Calculated properties

Calculations on CsZn2AlTe4 (Cmc21) with r2SCAN meta-GGA yield a mass density of 4.89 g cm⁻³, a decomposition energy (negative if stable) of 92 meV atom⁻¹ and a cohesive energy per atom of 2.74 eV per atom.

Calculations on PaNi4InH (F-43m) with r2SCAN meta-GGA yield an E_f of -0.29 eV per atom.